Computed values

We ran LAK on Tb$_{4}$GaSbS$_{9}$ (space group Aea2, No. 41) and found that its unit cell volume is 2767 Å³ and its number of formula units Z is 8.
We ran r2SCAN+U on Li$_{2}$MnF$_{4}$ (space group I4/mmm, No. 139) and found that its unit cell volume is 150.4 Å³ and its number of formula units Z is 2.
When ZrPtS$_{3}$Se (space group P3m1, No. 156) is calculated with rev-vdW-DF2 (remark: doubtful: it relaxed to a cell whose proportions differ from the given one's by over 8%), the cell volume is 127.8 Å³ and the number of atoms in the cell is 6.
When Th2BiP (space group R-3m) is calculated with r2SCAN, the conventional cell volume (hexagonal axes, Z = 3) is 352.9 Å³.
When AuCu3-type YPt$_{3}$ is calculated with r2SCAN, the cell volume (4 atoms) is 68.70 Å³.
When TaCoAl$_{10}$ (space group R$\bar{3}$, No. 148) is calculated with EAM (force field), the unit cell volume (hexagonal axes, 36 atoms) is 585.9 Å³ and the volume per atom is 16.27 Å³.
We ran r2SCAN on NaBaLaBr$_{6}$ (space group P3, No. 143) and found that its unit cell volume (Z = 1) is 277.7 Å³.
When Ge11C3 (space group Cm) is calculated with PET-OMAD-S (machine-learned potential), the unit-cell volume (Z = 2) is 488.6 Å³.
We ran PBEsol on Li$_{2}$PdGa (space group F$\bar{4}$3m, No. 216) and found that its volume of the unit cell is 216.8 Å³ and its number of formula units Z is 4.
When NaMnMoN$_{3}$ (space group Cc, No. 9) is calculated with r2SCAN, the unit-cell volume (Z = 4) is 336.2 Å³.
We ran r2SCAN+U on PbFePuO$_{6}$ (space group P$\bar{3}$1c, No. 163) and found that its volume of the unit cell (18 atoms) is 264.4 Å³.
We ran HSE03 on PtFe$_{2}$Ni (space group R$\bar{3}$m, No. 166) and found that its conventional cell volume (hexagonal axes, 12 atoms) is 159.8 Å³.